[an index that was given by hand] orthorhombic MgCs2Te2 (No. 72), gap: HSE06, wavelength: 248, period: 100, width: 30, height: 150 (remark: with an index that was given by hand): extinction ratio of the wire-grid polariser at a wavelength of 248 nm = 58.8 dB, wire-grid transmittance T at λ = 248 nm = 40 %, thin-film refractive index (n) at λ = 248 nm = 2.82, k_film(248 nm) = 1.60